Formula	Space group	System	Functional	Volume [Å³/atom]
GaAlCdSe3Te	P1, #1	+3% biaxial strain in the (100) plane	PBEsol	27.9